Computed values

β-PbO2 (P42/mnm) by HSE06 with spin-orbit coupling → band gap by HSE06 with spin-orbit coupling 0.00 eV, inversion energy by HSE06 (negative if inverted) -0.05 eV, topological band gap by HSE06 0.00 eV